First-principles data

## NiFeGaO4 (P4122)
r2SCAN+U and HSE06 results
remark: signs depend on the cell's orientation
e14 component of the piezoelectric stress tensor: 0.00 C/m2

## InIr2O6 (#11)
HSE results
highest Ir on-site moment magnitude within atom-centered spheres: 0.22 Bohr magnetons
highest O on-site moment magnitude within atom-centered spheres: 0.12 Bohr magnetons

## CdCON2H4Cl2 (P-1)
r2SCAN+rVV10 results
B/G ratio: 2.44
longitudinal speed of sound: 3.28 km/s
shear wave velocity: 1.69 km/s
Debye velocity: 1.89 km/s
Debye temp.: 241 K
amorphous limit of the lattice thermal conductivity: 0.68 W m⁻¹ K⁻¹

## C14H8N2O9Ru3 (#2)
r2SCAN+rVV10 results
formation energy relative to the convex hull: 264 meV atom⁻¹
atomization energy per atom: 5.46 eV per atom
theoretical density: 2.41 g/cm^3

## C2H4N8O2Rb2 (#14)
r2SCAN+rVV10 results
conduction-band density-of-states effective mass: 5.9 m_0
N_c at 300 K: 3.6e+20 cm⁻³
energy separation between the two lowest conduction bands: 0.00 eV
effective mass (holes): 5.1 m_0
effective hole mass for density of states calculations: 10 m_0
N_v at 300 K: 8.1e+20 cm⁻³

## Rb2PdF5 (#123), +2.4% biaxial strain in the (100) plane, other dimensions held
GGA-PBEsol results
lowest optical-branch frequency at the BZ center (negative for an imaginary mode): 32.82 cm⁻¹

## Er7FeI12 (#148)
r2SCAN+rVV10 results
incompressibility: 23 GPa

## SrCaY4S8 (#160)
r2SCAN+rVV10 results
yttrium 4d occupation number per atom: 1.7
sulfur 3p occupation number per atom: 5.0
normalized first moment of the occupied S 3p projected density of states about the VBM: -1.36 eV

## cubic NaBr(100)/hexagonal SrP(10-10) heterojunction
r2SCAN+rVV10 with HSE06 band edges results
valence band discontinuity ΔE_v (positive if higher in NaBr): -4.17 eV
conduction band discontinuity ΔE_c (positive if higher in NaBr): 0.0362 eV

## glassy Si–Al–Zr–O–N (19.3 at.% Si, 8.2 at.% Al, 8.2 at.% Zr, 58.5 at.% O and 5.8 at.% N)
r2SCAN+rVV10 results
remark: a learned potential made the glass
density (d): 3.152 g/cm^3
Young's modulus of elasticity: 93.546 GPa
average cation coordination number: 4.430
mean bond distance: 1.808 Å
formation energy: -2.949 eV per atom

## NaGe3P3 (#26)
r²SCAN results
44 component of the elastic stiffness tensor in Voigt notation: 11.1 GPa
55 component of the elastic stiffness tensor in Voigt notation: 32.5 GPa
66 component of the elastic stiffness tensor in Voigt notation: 13.2 GPa

## KPbScBr6 (#163)
r2SCAN+rVV10 results
conduction-band density-of-states effective mass: 30 m_0
N_c at 300 K: 4.2e+21 cm⁻³
energy separation between the two lowest conduction bands: 0.00 eV
effective mass (holes): 4.7 m_0
effective hole mass for density of states calculations: 9.9 m_0
N_v at 300 K: 7.8e+20 cm⁻³

## ordered In0.75Ga0.25Sb (#215), V_In^{0}, In-rich
r2SCAN+rVV10 results
ΔE_f: 2.29 eV

## NpSe4Br6 (#2)
r2SCAN+rVV10 shifted to the HSE06 gap results
refractive index extrapolated to infinite wavelength: 2.56
high-frequency relative permittivity: 6.54
index of refraction n for 589 nm light: 2.88
static electronic birefringence: 0.617
birefringence Δn at 589 nm: 0.814
direct-transition absorption onset at α = 1 × 10⁴ cm⁻¹: 1.56 eV

## Al2Mo3O12 (Pbcn), electrons
r2SCAN with spin–orbit coupling results
remark: The electrons are so heavy that they may hop rather than move in bands, which the calculation assumes
absolute Seebeck coefficient S(T = 900 K) at doping level N = 1e+18 cm⁻³: -847 uV/K
absolute Seebeck coefficient S(T = 900 K) at doping level N = 1e+19 cm⁻³: -649 uV/K
absolute Seebeck coefficient S(T = 900 K) at doping level N = 1e+20 cm⁻³: -450 uV/K
absolute Seebeck coefficient S(T = 900 K) at doping level N = 1e+21 cm⁻³: -252 uV/K

## Cu2AuSbS4 (I-42m)
HSE06 with spin–orbit coupling results
intrinsic carrier concentration at 300 K: 7.4e+15 cm⁻³
intrinsic carrier concentration at 600 K: 6.6e+17 cm⁻³
intrinsic carrier concentration at 900 K: 5.1e+18 cm⁻³

## SrSc2Te4 (#10)
GAM results
electron effective mass: 0.54 m_0

## Lu2NiSn2 (#12)
r2SCAN+rVV10 results
formation energy per atom: -0.68 eV per atom

## CsAuO (#63)
HSE06+BSE results
ground-state direct-exciton binding energy: 0.890 eV

## ordered Mg0.5Zn0.5Se (#31), V_Zn, in the growth that favours it most
r2SCAN+rVV10 with HSE06 band edges results
ΔE_f(q = +4) with the Fermi energy at the VBM: 2.47 eV
ΔE_f(q = +3) with the Fermi energy at the VBM: 1.72 eV
ΔE_f(q = +2) with the Fermi energy at the VBM: 1.53 eV
ΔE_f(q = 0) with the Fermi energy at the VBM: 2.76 eV
ΔE_f(q = -1) with the Fermi energy at the VBM: 2.98 eV
ΔE_f(q = -2) with the Fermi energy at the VBM: 4.54 eV

## amorphous Al60Zr26Mg14 oxide
r2SCAN+rVV10 results
remark: a learned potential made the glass
average BEC of Al: 2.82 e
average BEC of Mg: 2.11 e
average BEC of O: -2.05 e
average BEC of Zr: 4.67 e

## CaYAuSe3 (#11)
r²SCAN results
volume per atom: 24.7 Å3/atom

## β-sodium hexahydroaluminate (#225)
r²SCAN results
electron effective mass: 0.43 m_0

## SrAg2InGa (#44)
r²SCAN results
rigidity modulus: 18.1 GPa
Young's modulus of elasticity: 49.1 GPa
Poisson coefficient: 0.36
theoretical density: 6.86 g/cm^3
K: 56.5 GPa
A_U: 0.84